Simulation summary

[MACE-MPA-0 (machine-learned potential)] CrH2 in Fm-3m, #225 (remark: not the ground state): cell volume V (12 atoms) = 69.24 Å³, volume per atom = 5.770 Å³
[r2SCAN meta-GGA] Ag3Sc2V3O12 in Ia-3d, #230: cell volume V (Z = 8) = 2046 Å³
[PET-OMat-S (machine-learned potential)] ZnPt in P-6m2, #187: cell volume V (2 atoms) = 29.97 Å³
[PET-OMAD-S (machine-learned potential)] K2WO4 in C2/m, #12: cell volume V = 509.2 Å³, number of atoms in the cell = 28
[DFT (PBE)] MnCo2Ni in Pmm2: cell volume V (4 atoms) = 44.50 Å³
[DFT (PBE)] NaBiH6 in R-3, #148 (remark: doubtful): cell volume V (hexagonal axes, 24 atoms) = 333.9 Å³
[r2SCAN meta-GGA] YU2N2S3 in I4/mmm, #139: cell volume V = 306.6 Å³, number of formula units Z = 2
[r²SCAN+rVV10] AlSnTaO6 in P321, #150: cell volume V (Z = 3) = 284.9 Å³, volume per atom = 10.55 Å³
[DFT (PBEsol)] Ti2HgBr4 in C2/m: cell volume V (14 atoms) = 390.0 Å³
[r2SCAN meta-GGA] PrCuSn2 in Cmcm: cell volume V = 382.1 Å³, number of formula units Z = 4
[r2SCAN meta-GGA] ScNb2Rh9 in P4/mmm, #123: cell volume V (12 atoms) = 174.8 Å³, volume per atom = 14.57 Å³
[r2SCAN meta-GGA] KAgO2 in Cmcm, #63: cell volume V (16 atoms) = 300.8 Å³
[r2SCAN meta-GGA] Sr2NiIrO6 in I4/m, #87: cell volume V = 241.2 Å³, number of formula units Z = 2
[r2SCAN meta-GGA] Ru5Si3 in Pbam: cell volume V (16 atoms) = 205.8 Å³, volume per atom = 12.86 Å³
[DFT (PBEsol)] HfZrSiO6 in P3m1, #156: cell volume V = 88.18 Å³, number of formula units Z = 1
[HISS] ReNi2 in Cmcm: cell volume V = 137.9 Å³, number of atoms in the cell = 12
[HSE03] ScCu2Al3 in P6/mmm: cell volume V (6 atoms) = 95.04 Å³, volume per atom = 15.84 Å³
[r2SCAN meta-GGA] Ti4WZn3 in P4/mmm, #123: cell volume V = 125.0 Å³, number of formula units Z = 1
[SCAN] ZrRh in Pm-3m: cell volume V = 34.86 Å³, number of formula units Z = 1
[HSE06 hybrid DFT] Sn4HgSeTe4 in R3m, #160: cell volume V (hexagonal axes) = 931.4 Å³, number of atoms in the cell = 30
[r²SCAN+rVV10] Tl2CdSnSe4 in P4/nbm, #125: cell volume V (Z = 2) = 445.4 Å³
[r2SCAN meta-GGA] RePt in P4/mmm: cell volume V = 29.58 Å³, number of formula units Z = 1
[DFT-LDA] BaSe2 in I4/mmm, #139: cell volume V (Z = 2) = 182.2 Å³
[DFT (PBE)] Na2HfMoO6 in R3, #146: cell volume V (hexagonal axes) = 369.9 Å³, number of atoms in the cell = 30